DFT results

WC run on monoclinic CO₂ (C2) finished: unit cell volume (Z = 8) = 220.3 Å³
rVV10 run on GeSc2Te4 (R-3m) finished: cell volume (hexagonal axes) = 632.3 Å³, number of atoms in the cell = 21
r2SCAN+rVV10 run on hexagonal CsScCl₃ (P6₃/mmc) finished: unit-cell volume (Z = 2) = 279.5 Å³
r2SCAN run on orthorhombic SnHfO₄ (Cmmm) finished: cell volume V = 147.2 Å³, number of formula units Z = 2
PBEsol run on LiMg6B2 (P3m1) finished: cell volume (Z = 2) = 313.9 Å³
r2SCAN+D3(BJ)-ATM run on tetragonal Ca₄Cd₄SiGe₃ (I4mm) finished: cell volume = 556.9 Å³, number of atoms in the cell = 24
r2SCAN run on cubic Ca₂SiO₄ (Fd3̄m) finished: volume of the conventional unit cell (56 atoms) = 677.6 Å³
PBE run on rhombohedral Mg₂SnSiO₆ (R3) finished: cell volume (hexagonal axes, 30 atoms) = 309.2 Å³
r2SCAN run on ZnSe (R3m) finished: unit cell volume (hexagonal axes, 36 atoms) = 818.6 Å³, volume per atom = 22.74 Å³
LDA run on rhombohedral SrGeF (R3̄m) finished: unit cell volume (hexagonal axes) = 354.6 Å³, number of atoms in the cell = 18
r2SCAN run on orthorhombic LiCa₃C₄ (Immm) finished: volume of the unit cell = 253.0 Å³, number of atoms in the cell = 16
r2SCAN run on EuCrO3 (Pnma) (remark: not the ground state) finished: unit cell volume (Z = 4) = 223.7 Å³
PBE+D3(BJ) run on monoclinic HfS₃ (P2₁/m) finished: volume of the conventional unit cell = 158.7 Å³, number of formula units Z = 2
PBE+D3(BJ) run on rhombohedral BiSbSeTe₂ (R3m) finished: unit cell volume (hexagonal axes, 15 atoms) = 460.3 Å³, volume per atom = 30.69 Å³
r2SCAN run on hexagonal YPd₂In₃ (P6/mmm) finished: conventional cell volume = 127.2 Å³, number of formula units Z = 1
MACE-MPA-0 (machine-learned potential) run on rhombohedral Al₂AsSb (R3m) finished: unit-cell volume (hexagonal axes) = 316.2 Å³, number of atoms in the cell = 12, volume per atom = 26.35 Å³
LDA run on Bi2STeI2 (P3m1) finished: unit cell volume (Z = 1) = 201.1 Å³
PBE run on hexagonal close-packed Ru finished: cell volume V (2 atoms) = 27.47 Å³
PET-MAD-S 1.6+D3(BJ) (machine-learned potential) run on Cd3Mg2Te5 (R3m) finished: cell volume (hexagonal axes, 30 atoms) = 1018 Å³
LDA run on β-BiI finished: unit cell volume (16 atoms) = 603.2 Å³
r2SCAN run on HgZn3Te4 (P-43m) finished: unit cell volume (8 atoms) = 241.4 Å³
PBE run on anti-CdI2-type Ta₂C finished: unit cell volume (3 atoms) = 41.94 Å³
PBEsol run on rhombohedral Al₂PAs (R3m) finished: unit cell volume (hexagonal axes) = 259.5 Å³, number of atoms in the cell = 12
SevenNet-l3i5 (machine-learned potential) run on monoclinic CoPd₂PtNi₈B₄ (Cm) finished: conventional cell volume (32 atoms) = 326.5 Å³